DFT results

Task: estimate the r2SCAN result for Hf3CdB4 in P-6m2 (plane: (0 0 1), along: 1 0 0).
Answer: ideal shear strength on the (001) plane along the a axis 2.1 GPa and shear strain γ at the maximum of the stress–strain curve 4 %